DFT results

compound, space group, functional, result
Pt7LiCu4, Pmm2, PBEsol, unit cell volume 164.0 Å³; number of formula units Z 1; volume per atom 13.67 Å³
CdZnSi4O10, Amm2, PBEsol, cell volume V 322.4 Å³; number of formula units Z 2
Ag4Cd2Al3, R3m, PBEsol, conventional cell volume (hexagonal axes) 461.2 Å³; number of formula units Z 3; volume per atom 17.08 Å³
AlSb (aluminum antimonide), P4_2/mnm, PBEsol, conventional cell volume 245.7 Å³; number of formula units Z 4
rock-salt barium monoxide, -, "PBEsol, at 300 K with vibrations, on the crystal relaxed again in that", volume of the unit cell (8 atoms) 168.1 Å³
NdCoGe2, Cmcm, SevenNet-l3i5 (machine-learned potential), unit cell volume 301.0 Å³; number of atoms in the cell 16; volume per atom 18.81 Å³
NbS (niobium monosulfide), P-6m2, PBEsol, conventional cell volume 30.29 Å³; number of formula units Z 1
BaPb2(CO3)2F2, R-3m, r2SCAN+rVV10, "volume of the unit cell (hexagonal axes, Z = 3) 532.0 Å³; volume per atom 13.64 Å³"
Ti6TeSe, Pm-3, PET-OMat-S (machine-learned potential), volume of the unit cell 134.4 Å³; number of formula units Z 1
tetragonal PTO, -, rev-vdW-DF2, volume of the conventional unit cell 66.07 Å³; number of formula units Z 1
TaIrCu, Cmcm, HSEsol+SOC, conventional cell volume (Z = 4) 177.8 Å³; volume per atom 14.82 Å³
ScTlS2, P6_3/mmc, PBE, conventional cell volume (8 atoms) 187.9 Å³; volume per atom 23.49 Å³
KGdO2, R-3m, PBEsol, volume of the unit cell (hexagonal axes) 195.9 Å³; number of atoms in the cell 12
RhNi2Sn, P4/mmm, optB88-vdW, conventional cell volume 55.73 Å³; number of atoms in the cell 4; volume per atom 13.93 Å³
wurtzite MgSe, P63mc, PBEsol, conventional cell volume (4 atoms) 104.6 Å³
Pt3Au2Cu, P-3m1, LDA, unit cell volume 88.49 Å³; number of atoms in the cell 6; volume per atom 14.75 Å³
AlRuAs, P4/nmm, HSE06, unit cell volume 94.00 Å³; number of formula units Z 2
Al3BN3P, P3m1, optB88-vdW, unit cell volume (Z = 1) 88.62 Å³
TiW2N3, I4/mmm, r2SCAN+SOC, volume of the conventional unit cell 122.7 Å³; number of atoms in the cell 12
rock-salt tin(II) telluride, Fm-3m, LDA, volume of the unit cell 240.8 Å³; number of formula units Z 4
ZnSnP2 (zinc tin phosphide), Aem2, r2SCAN, unit cell volume (32 atoms) 724.4 Å³
Sr4AlIn3Sn4, P3m1, PBEsol, cell volume (12 atoms) 356.4 Å³
UOs2Ga2, Fddd, PBE, volume of the unit cell (Z = 8) 749.6 Å³
NaYSSe, R3m, PBEsol, "volume of the conventional unit cell (hexagonal axes, 12 atoms) 281.9 Å³"